First-principles data

We ran r2SCAN+rVV10 on NaCu4S4 (P-3m1) and found that its volume of the unit cell (Z = 1) is 148.3 Å³ and its volume per atom is 16.48 Å³. We ran r2SCAN meta-GGA on LiGaSiO4 (C2/m) and found that its cell volume V is 263.3 Å³ and its number of atoms in the cell is 28.